{"compound": "CaB5O7F3", "space_group": "Cmc21", "system": "electrons", "method": "HSE06 + SOC", "Seebeck coefficient at 600 K (doping 1e+18 per cm³) [μV/K]": -521, "Seebeck coefficient at 600 K (doping 1e+19 per cm³) [μV/K]": -324, "Seebeck coefficient at 600 K (doping 1e+20 per cm³) [μV/K]": -144}
{"compound": "lithium lanthanum polyphosphate", "space_group": "C2/c", "system": "p-type carriers", "method": "HSE06 + SOC", "remark": "The holes are so heavy that they may hop rather than move in bands, which the calculation assumes", "Seebeck coefficient at 600 K (doping 1e+18 per cm³) [μV/K]": 871, "Seebeck coefficient at 600 K (doping 1e+19 per cm³) [μV/K]": 672, "Seebeck coefficient at 600 K (doping 1e+20 per cm³) [μV/K]": 474, "Seebeck coefficient at 600 K (doping 1e+21 per cm³) [μV/K]": 275}
{"compound": "As4 Se7 Sn1", "space_group": "P-3m1", "system": "electron carriers", "method": "HSE06 + SOC", "Seebeck coefficient at 600 K (doping 1e+18 per cm³) [μV/K]": -272, "Seebeck coefficient at 600 K (doping 1e+19 per cm³) [μV/K]": -199, "Seebeck coefficient at 600 K (doping 1e+20 per cm³) [μV/K]": -90}
{"compound": "wurtzite aluminium arsenide", "space_group": "P63mc", "system": "p-type carriers", "method": "r²SCAN + SOC", "Seebeck coefficient at 600 K (doping 1e+18 per cm³) [μV/K]": 578, "Seebeck coefficient at 600 K (doping 1e+19 per cm³) [μV/K]": 383, "Seebeck coefficient at 600 K (doping 1e+20 per cm³) [μV/K]": 204, "Seebeck coefficient at 600 K (doping 1e+21 per cm³) [μV/K]": 81}
{"compound": "Li3YBi2", "space_group": "P-3m1", "system": "electrons", "method": "r²SCAN + SOC", "remark": "The undoped crystal's own electrons and holes change the coefficient by 10 μV/K or more up to 10²¹ per cm³ at 300 K, up to 10²¹ at 600 K and up to 10²¹ at 900 K, and the second set's often at heavier doping and lower temperature too. Those values hang on the overlap, and on giving electrons and holes the same relaxation time. r2SCAN can close a real gap. HSE06 gives these bands no gap", "Seebeck coefficient at 600 K (doping 1e+18 per cm³) [μV/K]": -25, "Seebeck coefficient at 600 K (doping 1e+19 per cm³) [μV/K]": -26, "Seebeck coefficient at 600 K (doping 1e+20 per cm³) [μV/K]": -39, "Seebeck coefficient at 600 K (doping 1e+21 per cm³) [μV/K]": -70}
{"compound": "SrZrTeO6", "space_group": "P-31c", "system": "electrons", "method": "HSE06 + SOC", "Seebeck coefficient at 600 K (doping 1e+18 per cm³) [μV/K]": -604, "Seebeck coefficient at 600 K (doping 1e+19 per cm³) [μV/K]": -408, "Seebeck coefficient at 600 K (doping 1e+20 per cm³) [μV/K]": -222, "Seebeck coefficient at 600 K (doping 1e+21 per cm³) [μV/K]": -69}
{"compound": "K3 Na1 O8 W2", "space_group": "C2/c", "system": "p-type carriers", "method": "HSE06 + SOC", "remark": "The holes are so heavy that they may hop rather than move in bands, which the calculation assumes", "Seebeck coefficient at 600 K (doping 1e+18 per cm³) [μV/K]": 869, "Seebeck coefficient at 600 K (doping 1e+19 per cm³) [μV/K]": 670, "Seebeck coefficient at 600 K (doping 1e+20 per cm³) [μV/K]": 472, "Seebeck coefficient at 600 K (doping 1e+21 per cm³) [μV/K]": 272}
{"compound": "Be2SeS", "space_group": "I-42d", "system": "holes", "method": "r²SCAN + SOC", "Seebeck coefficient at 600 K (doping 1e+18 per cm³) [μV/K]": 635, "Seebeck coefficient at 600 K (doping 1e+19 per cm³) [μV/K]": 438, "Seebeck coefficient at 600 K (doping 1e+20 per cm³) [μV/K]": 250, "Seebeck coefficient at 600 K (doping 1e+21 per cm³) [μV/K]": 107}
{"compound": "cubic cesium cadmium trichloride", "system": "electron carriers", "method": "HSE06 + SOC", "Seebeck coefficient at 600 K (doping 1e+18 per cm³) [μV/K]": -415, "Seebeck coefficient at 600 K (doping 1e+19 per cm³) [μV/K]": -224, "Seebeck coefficient at 600 K (doping 1e+20 per cm³) [μV/K]": -75}
{"compound": "Cu2 In2 S5 Zn1", "space_group": "Cm", "system": "electron carriers", "method": "HSE06 + SOC", "Seebeck coefficient at 600 K (doping 1e+18 per cm³) [μV/K]": -357, "Seebeck coefficient at 600 K (doping 1e+19 per cm³) [μV/K]": -174, "Seebeck coefficient at 600 K (doping 1e+20 per cm³) [μV/K]": -56}
{"compound": "Hg4Te3Se", "space_group": "Pmn21", "system": "holes", "method": "r²SCAN + SOC", "remark": "The undoped crystal's own electrons and holes change the coefficient by 10 μV/K or more up to 10¹⁹ per cm³ at 300 K, up to 10²⁰ at 600 K and up to 10²⁰ at 900 K, and the second set's often at heavier doping and lower temperature too. Those values, of which some even have their sign reversed, hang on the gap, and on giving electrons and holes the same relaxation time. r2SCAN usually makes a gap too narrow. HSE06 gives these bands no gap", "Seebeck coefficient at 600 K (doping 1e+18 per cm³) [μV/K]": -65, "Seebeck coefficient at 600 K (doping 1e+19 per cm³) [μV/K]": -4, "Seebeck coefficient at 600 K (doping 1e+20 per cm³) [μV/K]": 152, "Seebeck coefficient at 600 K (doping 1e+21 per cm³) [μV/K]": 49}
{"compound": "Ba1 O10 Sc2 Si3", "space_group": "P21/m", "system": "p-type carriers", "method": "r²SCAN + SOC", "remark": "The holes are so heavy that they may hop rather than move in bands, which the calculation assumes", "Seebeck coefficient at 600 K (doping 1e+18 per cm³) [μV/K]": 779, "Seebeck coefficient at 600 K (doping 1e+19 per cm³) [μV/K]": 580, "Seebeck coefficient at 600 K (doping 1e+20 per cm³) [μV/K]": 382, "Seebeck coefficient at 600 K (doping 1e+21 per cm³) [μV/K]": 187}
{"compound": "disodium trithiocarbonate", "space_group": "C2/c", "system": "p-type carriers", "method": "HSE06 + SOC", "Seebeck coefficient at 600 K (doping 1e+18 per cm³) [μV/K]": 712, "Seebeck coefficient at 600 K (doping 1e+19 per cm³) [μV/K]": 514, "Seebeck coefficient at 600 K (doping 1e+20 per cm³) [μV/K]": 315, "Seebeck coefficient at 600 K (doping 1e+21 per cm³) [μV/K]": 120}
{"compound": "Ca7 Cl2 H12", "space_group": "P-6", "system": "p-type carriers", "method": "r²SCAN + SOC", "remark": "The holes are so heavy that they may hop rather than move in bands, which the calculation assumes", "Seebeck coefficient at 600 K (doping 1e+18 per cm³) [μV/K]": 808, "Seebeck coefficient at 600 K (doping 1e+19 per cm³) [μV/K]": 609, "Seebeck coefficient at 600 K (doping 1e+20 per cm³) [μV/K]": 411, "Seebeck coefficient at 600 K (doping 1e+21 per cm³) [μV/K]": 210}
{"compound": "Au1 In1 Se3 Sn1", "space_group": "Cmcm", "system": "p-type carriers", "method": "r²SCAN + SOC", "remark": "The undoped crystal's own electrons and holes change the coefficient by 10 μV/K or more up to 10¹⁹ per cm³ at 600 K and up to 10¹⁹ at 900 K, and the second set's often at heavier doping and lower temperature too. Those values hang on the gap, and on giving electrons and holes the same relaxation time. r2SCAN usually makes a gap too narrow. HSE06 gives these bands a gap of 0.63 eV", "Seebeck coefficient at 600 K (doping 1e+18 per cm³) [μV/K]": 121, "Seebeck coefficient at 600 K (doping 1e+19 per cm³) [μV/K]": 306, "Seebeck coefficient at 600 K (doping 1e+20 per cm³) [μV/K]": 146, "Seebeck coefficient at 600 K (doping 1e+21 per cm³) [μV/K]": 36}
{"compound": "defect-spinel dialuminum trisulfide", "system": "p-type carriers", "method": "r²SCAN + SOC", "Seebeck coefficient at 600 K (doping 1e+18 per cm³) [μV/K]": 682, "Seebeck coefficient at 600 K (doping 1e+19 per cm³) [μV/K]": 483, "Seebeck coefficient at 600 K (doping 1e+20 per cm³) [μV/K]": 284, "Seebeck coefficient at 600 K (doping 1e+21 per cm³) [μV/K]": 75}